DFT results

cubic sodium scandium rhodium arsenide (NaScRhAs) [F-43m] by r²SCAN+rVV10 => magnetic moment 0.00 μB per atom